Computed values

Sr2CoPd3Ga4 (No. 115) was studied in r2SCAN (remark: doubtful: it relaxed to a cell whose proportions differ from the given one's by over 8%; another spin order may be lower), where its magnetic moment per formula unit equals 1.56 μB.
Within r2SCAN, BaSrCeFeO6 (No. 119) is found to have a magnetic moment per formula unit of 0.00 μB.
Within r2SCAN, Ga2Ti43O22 (P3m1) is found to have a magnetic moment per formula unit of 0.00 μB.
VCrGe2 (Pnma) was studied in r2SCAN, where its magnetic moment per formula unit equals 0.00 μB.